Simulation summary

At the PBEsol level, Al2In2AsSb3 on Ga3InSb4 at −2.2% strain, cation first shows an absolute barrier strain of 2.36 %.
At the PBEsol level, GaInPAs grown cation-first on Ga₃InAs₄ that is strained by +0% shows an absolute barrier strain of 0.0173 %.
At the PBEsol level, GaSb grown cation-first on AlGa₃Sb₄ that is strained by +0% shows an absolute barrier strain of 0.188 %.